DFT results

| Compound | Symmetry | Case | Functional | Result |
|---|---|---|---|---|
| Sc0.125Bi0.875VO4 | I41/amd | random alloy | HSE06 | Eg to the CB edge at Γ 4.11 eV |
| C0.031Si0.969 | Fd-3m, No. 227 | random substitutional alloy | HSE06 | band gap from the valence band maximum to the conduction band edge near k = (0.72, 0, 0) 1.19 eV |